CaCo$_2$B$_2$N(100) surface (I4/mmm), 3.4 Å slab; DFT-HSE06; near-Fermi-level density of states (DOS, window half-width ≈ 0.2 eV): 0.218 states/eV per atom; spin polarisation in the vicinity of the Fermi level: -0.45 %; maximum local spin moment: 1.829 μB
double perovskite IrZnLa2O6, (10-2)-oriented surface; DFT-r2SCAN; surface energy σ: 1.31 J/m2
KTlSr$_2$Br$_6$ (R3); r²SCAN+rVV10; Bader partial charge averaged over K sites: 0.86 e; Bader partial charge averaged over Tl sites: 0.70 e; Bader partial charge averaged over Sr sites: 1.59 e; Bader partial charge averaged over Br sites: -0.79 e
Sr$_3$RhO$_6$ (R$\bar{3}$); DFT-r2SCAN; bulk elastic modulus: 98 GPa
ZnAlCrO$_4$ (Imma), T/K = 600; r²SCAN+U; lattice thermal conductivity κ$_L$: 15 W m⁻¹ K⁻¹; phonon thermal conductivity of the isotopically pure crystal: 15 W m⁻¹ K⁻¹; phonon thermal conductivity κ$_{ph}$ in grains of size 100 nm: 9.0 W m⁻¹ K⁻¹; thermal diffusivity α (lattice only): 3.8 mm²/s; constant-volume volumetric heat capacity ρc_v: 3.80 MJ/(m³ K); anharmonic phonon line width in % of frequency (heat-capacity-weighted average): 1.7
Bi3O4Cl (P4/mmm); DFT-PBEsol; modulus of rigidity (Hill average): 32.18 GPa; VRH-averaged elastic modulus E: 84.02 GPa; c$_{11}$: 152.6 GPa; c$_{12}$: 85.98 GPa; c$_{13}$: 33.33 GPa
TmAu (110) (Pm$\bar{3}$m) deposited on ScAl$_3$N$_4$ (010) (Cm) [wurtzite (11-20)]; r²SCAN+rVV10 (remark: this method failed a lab check: work of separation); work of interfacial separation: 2.17 J/m2
Tl$_2$Cu$_2$PaS$_4$ (C2/m); DFT-r2SCAN; E$_f$: -0.94 eV per atom
ordered Hf$_{0.25}$Zr$_{0.75}$O$_2$ (P$\bar{1}$); DFT-r2SCAN; hole effective mass along [001]: 1.5 mₑ; hole effective mass m$_h$* at 2° from [010]: 2.2 mₑ; valence-band hole effective mass at an angle of 2° to the reciprocal axis a*: 18 mₑ
RbNaCuP (P2$_1$/m), neutral antisite Rb on the Na sublattice (Rb$_\text{Na}$), 32-atom simulation cell, with respect to the elemental phases; DFT-r2SCAN; formation energy E$_f$: 0.32 eV
CoNiZnAl (F$\bar{4}$3m); DFT-r2SCAN; interband imaginary permittivity ε″ at 0.5 eV: 31; interband imaginary permittivity ε″ at 0.75 eV: 19; interband imaginary permittivity ε″ at 1 eV: 21; interband imaginary permittivity ε″ at 1.25 eV: 27; interband imaginary permittivity ε″ at 1.5 eV: 27; interband imaginary permittivity ε″ at 2 eV: 18
ZnAl$_{10}$O$_{16}$ (R3m), Al vacancy (V$_\text{Al}$), 3a site, fractional coordinates 0, 0, 0.62, growth limit where the defect forms most readily; r²SCAN with HSE06 band edges; formation energy at the VBM for charge state -2: 8.20 eV; formation energy at the VBM for charge state -3: 10.79 eV
PdZr$_2$Te$_4$ (C2/m); r²SCAN+rVV10 (remark: metallic, and in good metals electrons carry most of the heat); B/G: 2.01; P-wave velocity V$_P$: 3.76 km s⁻¹; shear sound velocity: 2.06 km s⁻¹; mean sound speed: 2.29 km s⁻¹; Debye temperature θ$_D$: 230 K; minimum lattice thermal conductivity: 0.50 W m⁻¹ K⁻¹
Ga$_2$Te$_3$ (Cc), Ga vacancy (V$_\text{Ga}$), 4a site, fractional coordinates 0, 0.09, 0, growth limit where the defect forms most readily; r²SCAN+rVV10 with HSE06 band edges; formation energy at the VBM for charge state 0: 1.39 eV; formation energy at the VBM for charge state -1: 1.42 eV; formation energy at the VBM for charge state -2: 2.57 eV; formation energy at the VBM for charge state -3: 3.29 eV
Li$_2$MnTiO$_4$ (I$\bar{4}$m2); DFT-HSE06; computed band gap E$_g$: 1.35 eV
Sm3Rh2 (R-3); DFT-r2SCAN; real permittivity ε′ at 633 nm: 4.1; ε$_2$ at 633 nm: 27